First-principles data

Crystal, Space group, System, Functional, Result
Ge₄O₉Sr, "P321, trigonal", temp. 300 K, DFT-r2SCAN, median heat-carrier speed in the most thermally conductive direction 1.7 km/s; median lifetime of heat-carrying phonons along the direction of highest thermal conductivity 2.0 ps
Fe₃O₈, "R3̄m, rhombohedral", -, r2SCAN+U, Fe-site Vzz -9.57 ×10²¹ V/m²; EFG asymmetry (Fe) 0.57